Calculated properties

[DFT (PBEsol)] K2Tl3InBr6 (C2), +0.5% biaxial strain in the (001) plane: calculated smallest direct gap = 2.369 eV
[r2SCAN meta-GGA] monoclinic ordered YAuSi₀.₂₅Ge₀.₇₅ (Cm, #8), ε_biax = -2.4% in the (010) plane: density of states within about 0.4 eV of the Fermi level = 0.349 states/eV per atom, energy relative to the unstrained cell = 11.57 meV/atom, mean in-plane stress, positive in tension = -3.917 GPa
[HSE06 hybrid DFT] Ba2MnSe3 (Pnma): calculated band gap = 2.53 eV
[r2SCAN+rVV10] hexagonal CsSmS₂ (P6₃/mmc, #194): distance to the next valence band = 0.00 eV
[DFT (PBEsol)] rhombohedral KCuCl₂ (R3̄m, #166), ε_biax = -1% in the (0001) plane (remark: without LO-TO splitting): top optical phonon = 423 cm-1
[DFT (PBEsol)] monoclinic Ti₄MoBi (C2/m, #12): density of states within about 0.2 eV of the Fermi level = 0.697 states/eV per atom
[r2SCAN+rVV10] hexahydroborite (Ca[B(OH)₄]₂·2H₂O): bulk modulus = 39 GPa
[r2SCAN meta-GGA] Sr3TeO6 (R-3): bulk modulus = 97 GPa